compound; symmetry; theory; perceptual lightness L*; color coordinate a*; yellowness (b*); chroma C*
Ca2RuGa2; Immm; DFT (r2SCAN); 77; 2; 1; 2